trigonal Ta2W3Ti4 (space group P-3m1, no. 164) by AM05 => cell volume 144.1 Å³, number of formula units Z 1, volume per atom 16.01 Å³
tetragonal Sr2HgP2 (space group I4/mmm, no. 139) by DFT-PBEsol => cell volume (10 atoms) 301.3 Å³